Q: What does r2SCAN give for Li2PtAl in F-43m?
A: The solar-weighted absorptance of a planar surface is 20 %, the localised surface plasmon Q factor (−ε1/ε2) for 633 nm light is 2.46, the power reflection coefficient at 633 nm is 84 % and the luminous transmittance in daylight (10 nm film) is 42 %.

Q: What does strained cells' stresses (r2SCAN+rVV10) give for Sr2ZnN2 in I4/mmm (temperature: 300, bands: hse06, carriers: holes, doping: 19)?
A: The input longitudinal modulus for the AMSET calculation is 127 GPa.